Calculated properties

According to r2SCAN+D4, GaB2N2P (P3m1) has a unit cell volume (6 atoms) of 56.42 Å³.
According to r2SCAN, In3Al4P4Sb3 (R3m) has a cell volume V (hexagonal axes) of 1100 Å³ and a number of formula units Z of 3.
At the MS1 level, cubic CoNi (Pm-3m, no. 221) shows a volume of the conventional unit cell (Z = 1) of 22.10 Å³ and a volume per atom of 11.05 Å³.
At the r2SCAN level, rhombohedral Ba2CuAs (R-3m, no. 166) shows a volume of the conventional unit cell (hexagonal axes, 12 atoms) of 458.0 Å³.
According to PBEsol, triclinic Mg2Ag3PdAl4 (P1, no. 1) has a cell volume V (Z = 1) of 168.5 Å³ and a volume per atom of 16.85 Å³.
At the r2SCAN level, rhombohedral InAu2PbSn2 (R3m, no. 160) shows a cell volume V (hexagonal axes) of 462.3 Å³, a number of formula units Z of 3 and a volume per atom of 25.68 Å³.
At the HSEsol level, In3SnTeBr3 (Pmm2) shows a conventional cell volume of 244.0 Å³ and a number of atoms in the cell of 8.
According to r2SCAN, Ta2Mo5 (I4/mmm) has a unit cell volume (14 atoms) of 227.5 Å³.